Simulation summary

compound; symmetry; system; functional; result
Li3ZnAl2; P2_1/m; -; r2SCAN with the coupling to phonons; Sommerfeld coefficient γ in r2SCAN, with any correction for spin-orbit coupling 2.67 mJ/(mol K²)
Ti3C2N; Immm; -; r2SCAN with the coupling to phonons; Sommerfeld coefficient γ in r2SCAN, with any correction for spin-orbit coupling 4.84 mJ/(mol K²)
ZrNbC2; P-3m1; spin-orbit: if heavy; r2SCAN with the coupling to phonons; Sommerfeld coefficient γ in r2SCAN, with any correction for spin-orbit coupling 3.91 mJ/(mol K²)
Cu2HfGa; P63/mmc; -; Eliashberg theory (on r2SCAN's linear response, with PBEsol's spin-orbit correction); "Sommerfeld coefficient γ in r2SCAN, with any correction for spin-orbit coupling 5.03 mJ/(mol K²); superconducting temperature by anisotropic Eliashberg theory in r2SCAN, with any correction for spin-orbit coupling 0.2 K; electron-phonon coupling λ 0.38; superconducting temperature by isotropic Eliashberg theory 0.2 K; London penetration depth without defects 58 nm; coherence length without defects in r2SCAN, with any correction for spin-orbit coupling 2971 nm"
Nb4C3Br2; P-3m1; spin-orbit: if heavy; r2SCAN with the coupling to phonons; Sommerfeld coefficient γ in r2SCAN, with any correction for spin-orbit coupling 11.57 mJ/(mol K²)
Sc3AlC4; Immm; -; r2SCAN with the coupling to phonons; Sommerfeld coefficient γ in r2SCAN, with any correction for spin-orbit coupling 5.02 mJ/(mol K²)
Sc3MgRh2; P4/mmm; -; r2SCAN with the coupling to phonons; Sommerfeld coefficient γ in r2SCAN, with any correction for spin-orbit coupling 8.20 mJ/(mol K²)
LiTiAl6; Fm-3m; spin-orbit: if heavy; r2SCAN with the coupling to phonons; Sommerfeld coefficient γ in r2SCAN, with any correction for spin-orbit coupling 6.31 mJ/(mol K²)
Sc3GaO; Pm-3m; spin-orbit: if heavy; r2SCAN with the coupling to phonons; Sommerfeld coefficient γ in r2SCAN, with any correction for spin-orbit coupling 9.60 mJ/(mol K²)
Sr2ZnSi3; Imm2; spin-orbit: if heavy; r2SCAN with the coupling to phonons; Sommerfeld coefficient γ in r2SCAN, with any correction for spin-orbit coupling 8.63 mJ/(mol K²)
Ti2Nb2C3; C2/m; -; r2SCAN with the coupling to phonons; Sommerfeld coefficient γ in r2SCAN, with any correction for spin-orbit coupling 6.94 mJ/(mol K²)
Ni2Al3Si; R3m; spin-orbit: if heavy; r2SCAN with the coupling to phonons; Sommerfeld coefficient γ in r2SCAN, with any correction for spin-orbit coupling 7.25 mJ/(mol K²)
ScHf2N3; P-3m1; -; Eliashberg theory (on r2SCAN's linear response, with PBEsol's spin-orbit correction); "Sommerfeld coefficient γ in r2SCAN, with any correction for spin-orbit coupling 5.63 mJ/(mol K²); superconducting temperature by anisotropic Eliashberg theory in r2SCAN, with any correction for spin-orbit coupling 4.9 K; electron-phonon coupling λ 0.59; superconducting temperature by isotropic Eliashberg theory 4.4 K; spread of the superconducting gap over the Fermi surface in r2SCAN, with any correction for spin-orbit coupling 55 %; London penetration depth without defects in r2SCAN, with any correction for spin-orbit coupling 35 nm"
TiMo2; P-3m1; spin-orbit: if heavy; r2SCAN with the coupling to phonons; Sommerfeld coefficient γ in r2SCAN, with any correction for spin-orbit coupling 11.77 mJ/(mol K²)
SrAuIn3; I4mm; -; Eliashberg theory (on r2SCAN's linear response, with PBEsol's spin-orbit correction); "Sommerfeld coefficient γ in r2SCAN, with any correction for spin-orbit coupling 6.48 mJ/(mol K²); superconducting temperature by anisotropic Eliashberg theory in r2SCAN, with any correction for spin-orbit coupling 0.3 K; electron-phonon coupling λ 0.44; superconducting temperature by isotropic Eliashberg theory in r2SCAN, with any correction for spin-orbit coupling 0.3 K; London penetration depth without defects in r2SCAN, with any correction for spin-orbit coupling 44 nm; coherence length without defects in r2SCAN, with any correction for spin-orbit coupling 2841 nm"
Sc5Sb4Te; Immm; -; Eliashberg theory (on r2SCAN's linear response, with PBEsol's spin-orbit correction); "Sommerfeld coefficient γ in r2SCAN, with any correction for spin-orbit coupling 7.05 mJ/(mol K²); superconducting temperature by anisotropic Eliashberg theory in r2SCAN, with any correction for spin-orbit coupling 0.0 K; electron-phonon coupling λ 0.14; superconducting temperature by isotropic Eliashberg theory 0.0 K; product of λ and the phonons' mean square energy in r2SCAN, with any correction for spin-orbit coupling 66 meV²; logarithmic mean energy of the phonons that couple in r2SCAN, with any correction for spin-orbit coupling 18.7 meV"
TiW3P4; Pm; -; Eliashberg theory (on r2SCAN's linear response, with PBEsol's spin-orbit correction); "Sommerfeld coefficient γ in r2SCAN, with any correction for spin-orbit coupling 20.56 mJ/(mol K²); superconducting temperature by anisotropic Eliashberg theory in r2SCAN, with any correction for spin-orbit coupling 8.0 K; electron-phonon coupling λ 1.06; superconducting temperature by isotropic Eliashberg theory 7.2 K; spread of the superconducting gap over the Fermi surface in r2SCAN, with any correction for spin-orbit coupling 67 %; London penetration depth without defects in r2SCAN, with any correction for spin-orbit coupling 95 nm"
AgAl8; P-3m1; spin-orbit: if heavy; r2SCAN with the coupling to phonons; Sommerfeld coefficient γ in r2SCAN, with any correction for spin-orbit coupling 8.24 mJ/(mol K²)